Be5Te4S (I-4) / DFT-r2SCAN / net magnetic moment: 0.00 μB per formula unit
HfVCSi (R3m) / DFT-r2SCAN (remark: another spin order may be lower) / net magnetic moment: 0.86 μB per formula unit
Sc2HfO5 (Pnma) / DFT-r2SCAN / total magnetic moment: 0.00 μB/formula unit
TiZrBa2O6 (Amm2) / r2SCANh / magnetic moment: 0.00 μB/formula unit
GaNi2Mn (P4/mmm) / DFT-PBEsol / total magnetization per formula unit: 4.25 μ_B
PbK4O4 (I-42m) / DFT-r2SCAN / magnetic moment per formula unit: 0.00 μB
PdRh2Sc6 (Fmmm) / DFT-r2SCAN / magnetic moment: 3.36 μB per formula unit
Sn3Pt4Pr6 (I4/mcm) / DFT-r2SCAN (remark: 4f moments left out) / total spin moment per formula unit: 0.00 μB
Be2Lu3Si3 (Cmcm) / DFT-PBEsol / magnetic moment: 0.00 μB/formula unit
Ir8Sc4Lu3Ca (Pm-3m) / DFT-r2SCAN / magnetic moment: 0.00 μB per formula unit
Gd2Si2O7 (P21/c) / DFT-r2SCAN (remark: the magnetic order is undecided) / total spin moment: 0.00 μB/formula unit
U2Cs2O7 (C2/m) / DFT-r2SCAN / total magnetic moment: 0.00 μB per formula unit